Calculated properties

MgNi6Ga8 (R-3) by SevenNet-l3i5 (machine-learned potential) → cell volume V (hexagonal axes, Z = 3) 645.6 Å³, volume per atom 14.35 Å³
spinel Cu₂GeO₄ (I4₁/amd) by SevenNet-0 (machine-learned potential) → cell volume V 323.9 Å³, number of formula units Z 4
SrB₂C₂ (I4/mcm) by r²SCAN → unit cell volume 237.8 Å³, number of atoms in the cell 20
Sn₈PdAgNi₄ (C2/m) by MACE-MPA-0 (machine-learned potential) → volume of the conventional unit cell 566.0 Å³, number of formula units Z 2
InSb₂O₄Br (P4/mmm) by optB88-vdW → unit-cell volume (Z = 1) 132.7 Å³
CdNiO3 (R-3) by r2SCAN+U+rVV10 → unit cell volume (hexagonal axes) 322.5 Å³, number of formula units Z 6
LiH (Fm-3m) by PBEsol → volume of the conventional unit cell 62.71 Å³, number of atoms in the cell 8, volume per atom 7.839 Å³
spinel CdGa2O4 (Fd-3m) by PBE → volume of the unit cell (56 atoms) 670.7 Å³
Mo₂NbTi₂ (R3̄m) by r²SCAN → cell volume (hexagonal axes, Z = 3) 246.8 Å³
NiAs-type SnIr by LAK → unit cell volume (Z = 2) 80.78 Å³
Al₃Zr₅ (I4/mcm) by r²SCAN → unit cell volume (32 atoms) 663.0 Å³, volume per atom 20.72 Å³
NiLaO₆I (P312) by r²SCAN → volume of the unit cell 120.9 Å³, number of formula units Z 1